Task: estimate the r2SCAN+rVV10 result for the interface between tin (100) and ruthenium monosilicide (110).
Answer: work of separation 1.71 J/m^2, Wad (capped at 2γ_metal) 1.19 J/m^2, Young–Dupré contact angle 0 deg and interfacial separation 2.61 angstrom